Simulation summary

crystal & space group & case & method & remark & result & expt. \\
\hline
ScInTe3 & Cmc21 & - & r²SCAN+rVV10 and r²SCAN & signs depend on the cell's orientation & piezoelectric matrix element d15 (strain-charge form) 6.5 pC/N; piezoelectric matrix element d24 (strain-charge form) 8.5 pC/N; piezoelectric matrix element d31 (strain-charge form) 4.5 pC/N; piezoelectric matrix element d32 (strain-charge form) -0.5 pC/N; piezoelectric matrix element d33 (strain-charge form) 1.4 pC/N & - \\
Ba1 Mo4 Nd2 O16 & C2/c, No. 15 & - & r2SCAN & - & electron effective mass m* 13.00 mₑ & - \\
Au1 Ba1 Sb1(10-10) & P63/mmc, No. 194 & terminated by half a layer of Ba, with AuSb beneath & r²SCAN+rVV10 & - & E_vac − EF 1.77 eV & - \\
Ca2 Cr1 Nb1 O6 & P21/c, No. 14 & neutral chromium vacancy, 40-atom supercell & HSE06 & not the ground state & calculated largest gap near EF 1.915 eV; calculated gap between the highest occupied and lowest unoccupied levels 1.915 eV; net magnetic moment of the simulation cell (spin only) 6 Bohr magnetons; largest single-site spin moment (m_max) 1.794 Bohr magnetons & - \\
Ag2 Mn1 S4 Sn1 & I-42m, No. 121 & lead at the silver position, site fraction 1/8 & r²SCAN+rVV10 & - & calculated largest gap near EF 0.334 eV; calculated gap between the highest occupied and lowest unoccupied levels 0.000 eV & undoped Ag2 Mn1 S4 Sn1 (monoclinic): band gap = 2.0 eV \\
B1 Ni2 & I4/mcm, No. 140 & (001) plane strained biaxially by +1% & r2SCAN & - & lowest zone-center optical phonon frequency (negative if imaginary) 154.2 cm⁻¹ & - \\
Cu2 Mn1 S4 Si1 & Pmn21, No. 31 & - & r2SCAN & - & valence-band separation Ev1 − Ev2 within the VBM spin channel 0.05 eV & - \\
Ag1 K1 Mg1 S2 & P2/c, No. 13 & - & HSE06 & - & calculated Eg 3.24 eV & - \\
CuAlTeS & Cc & electrons & r²SCAN + SOC & - & Seebeck coefficient α for a doping density of 1e+18/cm³ at 300 K -441 uV/K; Seebeck coefficient α for a doping density of 1e+19/cm³ at 300 K -270 uV/K; Seebeck coefficient α for a doping density of 1e+20/cm³ at 300 K -129 uV/K; Seebeck coefficient α for a doping density of 1e+21/cm³ at 300 K -34 uV/K & - \\
Sn2TeS & R-3m & - & r²SCAN+rVV10 & - & solar absorptivity of the opaque material 38 %; T_vis of a 10 nm film 10 %; spectral width of the hyperbolic regime 0.00 eV; absorptive part ε2 of the interband dielectric function averaged from 800 to 2500 nm 23 & - \\
Ag2 Cs2 S4 U1 & C2/m, No. 12 & - & r²SCAN+rVV10 & - & enthalpy of formation -1.25 eV/atom & - \\
MnCo5 & Cmmm & - & r2SCAN & - & local magnetic moment on Mn 3.44 Bohr magnetons & - \\